We ran r²SCAN on a CaTi5O11(110) slab (space group Pnma, orthorhombic) (outermost layer O, subsurface half a layer of Ti, 3 O, Ti, O, CaO2, Ti, half a layer of Ti, O, 2 O, Ti and O, from the bulk band edges) and found that its surface EA is 4.11 eV.
We ran HSE on a triclinic potassium gadolinium molybdate(001) slab (outermost layer K, subsurface O, from the bulk band edges) and found that its surface EA is 1.83 eV.
We ran HSE on an ordered K0.5Li0.5CuCl2(001) slab (space group I222, orthorhombic) (t_film = 12.0 Å) and found that its surface EA is 2.43 eV.
We ran r²SCAN on the (201) surface of YAlGeO5 (space group Pbam) (ending in O over O, from the bulk band edges) and found that its surface EA is 2.20 eV.
When a CFTSe(110) slab (space group I-42m, tetragonal) (outermost layer half a layer of Se, subsurface 2 Cu, from the bulk band edges) is calculated with r²SCAN, the surface EA is 5.04 eV.
We ran HSE on a Cu2CdSiS4(105) slab (space group I-42m, tetragonal) (outermost layer S, subsurface Cu, Si, S and S, from the bulk band edges) and found that its surface EA is 3.60 eV.
We ran HLE16 on a CaLaAgTe3(010) slab (space group P21/m, monoclinic) (t_film = 8.7 Å) (remark: doubtful) and found that its surface EA is 5.78 eV.
We ran GGA-PBEsol on the (100) surface of RbHS (space group Cmcm) (12.2 Å film) and found that its surface EA is 1.39 eV.
When the (010) surface of Ba5Mo2O10 (space group Cc) (ending in half a plane of Ba4O2 over O, from the bulk band edges) is calculated with r²SCAN+U, the surface EA is 0.78 eV.
When a cesium 5-azidotetrazolate(110) slab (space group P212121, orthorhombic) (outermost layer N, subsurface N (out of CsN), 2 N (out of CN4), 2 N (out of 3 N), C, CsN, N (out of 3 N), CN2 (out of CN4), Cs (out of CsN), N and N, from the bulk band edges) is calculated with HSE, the surface EA is 1.95 eV.
We ran LDA on a film with its surfaces parallel to the (10-10) planes of gallium fluoride (thickness: approx. 7 Å) and found that its EA is 5.86 eV.
When the (110) surface of Cs3H2F (space group I4/mmm) (6.1 Å film) is calculated with HSE, the surface EA is 0.53 eV.
We ran HSE on a magnesium orthovanadate(110) slab (space group Cmce, orthorhombic) (outermost layer O, subsurface half a layer of O and MgVO, from the bulk band edges) and found that its surface EA is 4.02 eV.
When the (010) surface of SrCrO4 (space group P21/c) (ending in half a plane of O over O, SrCrO, O, O, SrCrO, O, 2 O and O, from the bulk band edges) is calculated with r²SCAN, the surface EA is 4.45 eV.
When the (101) surface of MgBeS2 (space group I-42d) (ending in half a plane of S over Mg, from the bulk band edges) is calculated with r²SCAN, the surface EA is 2.93 eV.
When a lutetium thiophosphate(100) slab (space group P21/c, monoclinic) (outermost layer S, subsurface S and S, from the bulk band edges) is calculated with HSE, the surface EA is 3.96 eV.
When the (10-2) face of Gd(SO4)(OH) (space group P21/c, monoclinic) (outermost layer O, subsurface O and H, from the bulk band edges) is calculated with HSE, the surface EA is 1.26 eV.
When the (010) surface of Cu3PSe4 (space group Pmn21) (ending in Cu2Se2 over PSe, from the bulk band edges) is calculated with r²SCAN, the surface EA is 4.45 eV.
We ran SOGGA on a Cs2ThI6(10-10) slab (space group P-3m1, trigonal) (t_film = 14.5 Å) and found that its surface EA is 2.37 eV.
When a Cs(NH3)OH(001) slab (space group P21/c, monoclinic) (outermost layer H (out of CsH2), subsurface O, O, H, CsH (out of CsH2), H, N, H, 2 H, Cs, H, N, N, H, Cs, 2 H, H, N, H and CsH2, from the bulk band edges) is calculated with HSE, the surface EA is -0.09 eV.
When the (110) surface of Ag2Al2Te3Se (space group C2) (ending in Te over Al, Te and Al, from the bulk band edges) is calculated with r²SCAN+rVV10, the surface EA is 3.97 eV.
We ran r²SCAN on a ThNiSn(111) slab (space group F-43m, cubic) (outermost layer Th, subsurface Ni, from the bulk band edges) and found that its surface EA is 2.13 eV.
When a K3BP2(110) slab (space group C2/c, monoclinic) (t_film = 6.2 Å) is calculated with HSE, the surface EA is 1.39 eV.
When a Bi2InCrO6(10-1) slab (space group P21/c, monoclinic) (outermost layer 2 O, subsurface O, Bi2InCr, O, 2 O and O, from the bulk band edges) is calculated with r²SCAN+U, the surface EA is 3.15 eV.
When the (001) surface of SrPo (space group Fm-3m) (6.8 Å film) is calculated with r²SCAN, the surface EA is 2.35 eV.
We ran GGA-PBEsol on the (100) surface of GaAlN2 (space group Pca21) (13.6 Å film) and found that its surface EA is 3.51 eV.
We ran LDA on the (100) surface of InGa3N4 (space group I-42m) (11.6 Å film) and found that its surface EA is 4.23 eV.
When a RbIn3S5(001) slab (space group P2/m, monoclinic) (outermost layer half a layer of Rb, subsurface S, from the bulk band edges) is calculated with HSE, the surface EA is 3.56 eV.
We ran r²SCAN-L on a film with its surfaces parallel to the (001) planes of MgAs2 (about 8 Å thick, with bismuth in place of the outermost arsenic) and found that its EA is 3.21 eV.
When a Ba3InSe4Cl(110) slab (space group I4/mcm, tetragonal) (outermost layer half a layer of Ba2Cl2, subsurface 2 Se, from the bulk band edges) is calculated with r²SCAN+rVV10, the surface EA is 2.62 eV.
We ran r²SCAN on an ordered ZnSn0.5Ge0.5P2(110) slab (space group I-4, tetragonal) (outermost layer P, subsurface ZnGe, from the bulk band edges) and found that its surface EA is 4.10 eV.
When an yttrium dititanate(111) slab (space group C2/m, monoclinic) (outermost layer O, subsurface O and Y, from the bulk band edges) is calculated with r²SCAN, the surface EA is 2.19 eV.